First-principles data

ZrHfN2 in R-3m was studied in GGA-PBEsol, where its bulk modulus B0 equals 279 GPa.